Simulation summary

With HSE06, we obtain for orthorhombic Ni12Pt2MoCr in Cmmm, #65 (remark: doubtful: it includes the strain energy of another functional's geometry) an enthalpy of mixing ΔH_mix from the Fmmm end members CrPtNi6 and MoPtNi6 of -61.55 meV per atom.